First-principles data

| crystal | space group | case | functional | remark | theoretical band gap E<sub>g</sub> [eV] | lab value |
|---|---|---|---|---|---|---|
| CuSn2 | Fm-3m | - | MS2 | - | 0.00 | - |
| HfZrZn4 | Immm | - | r2SCAN | - | 0.00 | - |
| Cs3PaPu3Se8 | R-3m | - | r2SCAN+rVV10 | - | 0.26 | - |
| SmRhIn<sub>2</sub> | Cmcm, no. 63 | - | r2SCAN | 4f levels left out | 0.00 | - |
| Sc3NiRu2Sn3 | P-62m | - | r2SCAN | - | 0.00 | - |
| Rb3Li2CuF9 | P-3m1 | - | HSE06 | - | 0.00 | - |
| Ni<sub>5</sub>GaSe<sub>2</sub> | I4/mmm, no. 139 | (001)-plane biaxial strain: -2% | TASK | - | 0.00 | - |
| BaGa<sub>2</sub>Sb<sub>2</sub> | Pnma, no. 62 | - | HSE06 | - | 0.43 | band gap 0.35 eV (orthorhombic, approximate) |